Simulation summary

crystal, symmetry, theory, energy above hull [meV/atom], cohesive energy [eV/atom], states at Fermi level [per eV per atom], unenhanced Sommerfeld coefficient [mJ/(mol K²)], density [g/cm³]
La-Pd-Cu-In compound LaPd4CuIn2, #166, DFT (r2SCAN), 74, 4.22, 0.46, 8.80, 9.38